Calculated properties

Formula & Symmetry & Theory & Result \\
\hline
Al4 Fe1 Ni3 & P4/mmm, No. 123 & SevenNet-0 (machine-learned potential) & unit cell volume 95.20 Å³; number of formula units Z 1; volume per atom 11.90 Å³ \\
Ca2Sn3As & Cm & r²SCAN & unit cell volume (24 atoms) 649.2 Å³ \\
Ca2 Cu1 F6 & Cmce, No. 64 & r²SCAN+U & unit cell volume 461.5 Å³; number of atoms in the cell 36 \\
Rb10CuAuO4Te2 & I4/mmm & PBEsol+D3(BJ) & unit cell volume (Z = 2) 1115 Å³ \\
C2 Si1 & P-3m1, No. 164 & GGA-PBE & unit cell volume (6 atoms) 55.66 Å³ \\
WCrB2 & Amm2 & OFR2 & unit cell volume (Z = 2) 74.61 Å³ \\
Se2 Te1 Zn3 & Cc, No. 9 & Stillinger-Weber (force field) & unit cell volume 593.6 Å³; number of formula units Z 4 \\
Ga1 Sc1 Se5 Sr2 & Cmc2$_1$, No. 36 & r²SCAN+rVV10 & unit cell volume (Z = 4) 920.5 Å³ \\
Sb3 Se1 Th2 & P4mm, No. 99 & r²SCAN & unit cell volume 171.3 Å³; number of atoms in the cell 6 \\
Hg4S2SeTe & P3m1 & Stillinger-Weber (force field) & unit cell volume 221.8 Å³; number of formula units Z 1; volume per atom 27.73 Å³ \\
C4 K3 N4 Na1 & Fmm2, No. 42 & vdW-DF3-opt1 & unit cell volume (48 atoms) 950.3 Å³ \\
Be4 Mn1 Pt1 & F-43m, No. 216 & r²SCAN & unit cell volume 235.9 Å³; number of atoms in the cell 24 \\
Ag1 As2 Co1 & P-3m1, No. 164 & GGA-PBE & unit cell volume 68.76 Å³; number of atoms in the cell 4 \\
Pt2 Ta1 & I4/mmm, No. 139 & GGA-PBEsol & unit cell volume (Z = 2) 95.53 Å³ \\
Co1 Rh1 Ta1 Zn1 & I-4m2, No. 119 & r²SCAN & unit cell volume 109.0 Å³; number of atoms in the cell 8 \\
Hg2 Mg1 Se4 Zn1 & C2, No. 5 & MACE-MPA-0 (machine-learned potential) & unit cell volume 448.0 Å³; number of atoms in the cell 16 \\
IrCo2Si6 & P-3m1 & GGA-PBEsol & unit cell volume 120.3 Å³; number of formula units Z 1 \\
Ba4PI5 & C2/m & HSE & unit cell volume (20 atoms) 980.8 Å³; volume per atom 49.04 Å³ \\
Co1 F7 In1 & P4/nmm, No. 129 & r²SCAN+U+rVV10 & unit cell volume (Z = 2) 220.7 Å³ \\
C1 Ge1 Si1 Sn1 & Cc, No. 9 & DFT-LDA & unit cell volume 277.1 Å³; number of formula units Z 4 \\
GeSiSb2O & Cc & GGA-PBEsol & unit cell volume 474.6 Å³; number of atoms in the cell 20; volume per atom 23.73 Å³ \\
Br2 Co1 Cr1 S2 & Pmm2, No. 25 & rev-vdW-DF2 & unit cell volume 124.8 Å³; number of atoms in the cell 6 \\
Cd2 Se1 Te3 Zn2 & R3m, No. 160 & DFT-LDA & unit cell volume (hexagonal axes, 24 atoms) 701.3 Å³ \\
C2 Ge1 Pb1 & R3m, No. 160 & RPBE & unit cell volume (hexagonal axes) 228.7 Å³; number of formula units Z 3 \\
F1 La1 Te1 & P4/nmm, No. 129 & SevenNet-l3i5 (machine-learned potential) & unit cell volume (Z = 2) 143.1 Å³ \\
MnRuSi & Cm & GGA-PBEsol & unit cell volume 142.1 Å³; number of atoms in the cell 12; volume per atom 11.84 Å³ \\
Au1 Ba4 Cu1 Sb2 & P4/mmm, No. 123 & rSCAN & unit cell volume (8 atoms) 281.3 Å³ \\
rock-salt MgSe & Fm-3m & revTPSS & unit cell volume 164.5 Å³; number of atoms in the cell 8 \\
CuAu-ordered InGaP2 & P-4m2 & PET-OMAD-S (machine-learned potential) & unit cell volume (4 atoms) 90.68 Å³; volume per atom 22.67 Å³ \\
C$_4$H$_4$BrCu$_3$N$_6$ & P-1, No. 2 & r²SCAN+rVV10 & unit cell volume 847.4 Å³; number of formula units Z 4; volume per atom 11.77 Å³ \\
As1 Ga1 In3 P1 Sb2 & Amm2, No. 38 & GGA-PBEsol & unit cell volume 465.8 Å³; number of formula units Z 2 \\
As1 In4 N1 P2 & C2, No. 5 & GGA-PBEsol & unit cell volume 736.7 Å³; number of formula units Z 4; volume per atom 23.02 Å³ \\